{"formula": "Sc2Te3(001) covered by trigonal GeO2(10-11)", "xc": "r2SCAN+rVV10 with HSE06 band edges", "valence band offset E_v(GeO2) − E_v(Sc2Te3) [eV]": -4.53, "conduction band offset E_c(GeO2) − E_c(Sc2Te3) [eV]": 0.57}
{"formula": "yttrium indium copper oxide Y2InCu3O6", "sg": "No. 12", "xc": "DFT-r2SCAN", "minimum first-shell distance around O [Å]": 1.813, "distance from O to its farthest first-shell neighbor [Å]": 1.814}
{"formula": "Ni-Au-Cu-In compound Ni2AuCuIn2", "sg": "No. 187", "xc": "DFT-r2SCAN", "unit cell dimension a [Å]": 4.445, "cell parameter along the c axis [Å]": 5.462, "mass density [g/cm³]": 10.80, "mean nearest-neighbour distance [Å]": 2.566}
{"formula": "Sc-Mg-Pt-Au compound Sc3Mg3Pt2Au", "sg": "No. 189", "xc": "DFT-r2SCAN", "optical absorption per unit volume of a small spherical particle in water between 400 and 700 nm [μm²/μm³]": 22, "optical absorption per unit volume of a small spherical particle in water between 700 and 1350 nm [μm²/μm³]": 5.6}